formula, space group, case, method, remark, result
RhTeCl, C2/m, -, r²SCAN+rVV10, -, bulk modulus B 36 GPa
Ga7 Pt4 Y3, C2/m, -, DFT (r2SCAN), -, Ga 4p PDOS per atom integrated over occupied states 2.2; mean energy of the filled gallium 4p states measured from the Fermi level -3.55 eV
Bi8 Ca4 Pd3, P-4m2, -, r²SCAN+rVV10, -, ε_2^inter(3 eV) 5.2; ε_2^inter(5 eV) 5.9
C7H13NO8, P21, -, r²SCAN+rVV10, -, electron band mass 8.60 m0
8H-SiC, P63mc, -, DFT (r2SCAN), -, average linear CTE at 1000 K 5.0 ppm/K; average linear CTE at 1300 K 5.2 ppm/K
α-MnSe, Fm-3m, -, HISS, not the ground state, maximum site-projected spin moment 4.729 Bohr magnetons
Al1 N1 O2 Si1, Cc, -, "r²SCAN, averaged at 300 K, over all directions", -, average effective mass of holes 5.69 m0
"amorphous SnO2–MgO–Ga2O3 (73.6 mol% SnO2, 22.8 mol% MgO, 3.6 mol% Ga2O3)", -, -, r²SCAN+rVV10, a learned potential made the glass, high-frequency dielectric constant ε_∞ 4.02; static dielectric constant 14.4
"amorphous TiO2–HfO2–SiO2–Ta2O5 (39.2 mol% TiO2, 32 mol% HfO2, 25.8 mol% SiO2, 3.1 mol% Ta2O5)", -, -, r²SCAN+rVV10, a learned potential made the glass, ρ 5.480 g/cm³; tensile modulus 106.436 GPa; ⟨CN_cation⟩ 5.366; bond length averaged over all bonds 1.935 Å; ΔE_form -3.299 eV/atom
P1 Sb2 Y5, Pnma, -, r²SCAN+rVV10, -, average net Bader charge per Y atom 1.31 e; average net Bader charge per Sb atom -2.10 e; average net Bader charge per P atom -2.37 e
Au1 Mg1 Pd1 Sn1, F-43m, -, DFT (r2SCAN), -, DOS(E_F) 0.25 per eV per atom
Au1 Cu2 Fe1, R-3m, -, vdW-DF-cx, -, density of states within about 0.2 eV of the Fermi energy 0.595 states/eV per atom; Fermi velocity averaged over the Fermi surface 4.728 10⁵ m/s; spin polarization near the Fermi level -47.22 %; maximum site-projected spin moment 2.614 Bohr magnetons
CsGaBr3, P21/c, -, r²SCAN+rVV10, -, principal component of the electric field gradient at the cesium site 4.48 ×10²¹ V/m²; electric field gradient asymmetry η at the cesium nucleus 0.97; Cs NQCC (absolute value) 0.371 MHz; highest pure quadrupole resonance frequency of cesium 0.072 MHz; principal component of the electric field gradient at the gallium site -9.22 ×10²¹ V/m²; electric field gradient asymmetry η at the gallium nucleus 0.10
L12 TiPt3, Pm-3m, hole transport, r²SCAN + spin-orbit coupling, "The undoped crystal's own electrons and holes change the coefficient by 10 μV/K or more up to 10²¹ per cm³ at 300 K, up to 10²¹ at 600 K and up to 10²¹ at 900 K, and the second set's often at heavier doping and lower temperature too. Those values, of which some even have their sign reversed, hang on the overlap, and on giving electrons and holes the same relaxation time. HSE06 gives these bands no gap", "Seebeck coefficient (1e+18 cm⁻³ doping, 300 K) -13 μV/K; Seebeck coefficient (1e+19 cm⁻³ doping, 300 K) -13 μV/K; Seebeck coefficient (1e+20 cm⁻³ doping, 300 K) -12 μV/K; Seebeck coefficient (1e+21 cm⁻³ doping, 300 K) -3 μV/K"
Ag4 Mg1 Sc1, Cmmm, -, DFT (r2SCAN), -, Sc 3d PDOS per atom integrated over occupied states 2.0; mean energy of the filled scandium 3d states measured from the Fermi level -1.83 eV; Ag 4d PDOS per atom integrated over occupied states 9.8; mean energy of the filled silver 4d states measured from the Fermi level -5.09 eV
TaNbCo6Al4, I4/mmm, -0.75% biaxial strain in the (001) plane, mBEEF, -, density of states within about 0.4 eV of the Fermi energy 0.471 states/eV per atom
CrMn2Ir, P4/mmm, -, DFT (r2SCAN), -, average net Bader charge per Cr atom 0.49 e; average net Bader charge per Mn atom 0.54 e; average net Bader charge per Ir atom -1.57 e
C1 Sc4 Se1, C2/c, -, DFT (r2SCAN), -, average net Bader charge per Sc atom 1.08 e; average net Bader charge per C atom -2.66 e; average net Bader charge per Se atom -1.68 e
Nb3 Te6 Ti1, P6322, -, r²SCAN+rVV10, -, formation enthalpy -0.6 eV/atom
Cr7 V6, R-3m, -, DFT (r2SCAN), -, density of states within about 0.4 eV of the Fermi energy 0.976 states/eV per atom
Hf6 Rh1 Ru5, Immm, -, DFT (r2SCAN), -, DOS at the Fermi level (SOC included) 0.37 per eV per atom; atomization energy per atom with SOC 6.86 eV/atom
As4 Hf1 Pd4 Ti1 Zr1, Pm, electron carriers, HSE06 + spin-orbit coupling, -, "Seebeck coefficient (1e+18 cm⁻³ doping, 300 K) 3 μV/K; Seebeck coefficient (1e+19 cm⁻³ doping, 300 K) 2 μV/K; Seebeck coefficient (1e+20 cm⁻³ doping, 300 K) -3 μV/K; Seebeck coefficient (1e+21 cm⁻³ doping, 300 K) -27 μV/K"
Ba2 Cu1 Pt3 Sb4, P-4m2, -, DFT (r2SCAN), -, ε_2^inter(0.5 eV) 45; ε_2^inter(0.75 eV) 31; ε_2^inter(1 eV) 21; ε_2^inter(1.25 eV) 21; ε_2^inter(1.5 eV) 15; ε_2^inter(2 eV) 9.8
In1 Mg4 Ni1, Immm, -, DFT (r2SCAN), -, average atomic basin volume of magnesium from Bader analysis 8.2 Å³; average atomic basin volume of nickel from Bader analysis 34.8 Å³; average atomic basin volume of indium from Bader analysis 53.2 Å³
Ge2 Mg1 O6 Sr1, C2/c, -, DFT (r2SCAN), -, C44 61.3 GPa; C55 54.5 GPa; C66 66.0 GPa; C15 10.7 GPa; C25 3.6 GPa; C35 4.3 GPa
Co2B2O5 (cobalt pyroborate), P-1, -, hybrid DFT (HSE06), -, computed band-gap energy 4.5 eV
C20H22Br2I2N8O4S2, P-1, -, r²SCAN+rVV10, -, Br 4p PDOS per atom integrated over occupied states 5.6; DOS-weighted average of E − E_VBM over occupied Br 4p states -1.05 eV
Ba1 H2 S1 Sr1, C2/m, -, DFT (r2SCAN), -, average distance between Ba and its 4 nearest neighbours 2.714 Å; average distance between Sr and its 4 nearest neighbours 2.614 Å
Bi1 Na2 O4 Sb1, C2, -, DFT (PBEsol), -, hole conductivity effective mass (directional harmonic mean) 0.925 m0
Al2 O8 Pb1 Ti2, P-3, -, r²SCAN + spin-orbit coupling, -, spin-splitting energy ΔE (VB) 0.00 meV; VB spin-splitting coefficient α 0.00 eV Å; spin splitting of the conduction band 0.00 meV; CB spin-splitting coefficient α 0.00 eV Å
Hf1 Mn1 Rb1 S3, Cmcm, -, hybrid DFT (HSE06), -, computed band-gap energy 0.0 eV
Pd6 Sn1 V1, P4/mmm, -, DFT (r2SCAN), -, average volume per atom 15 A^3/atom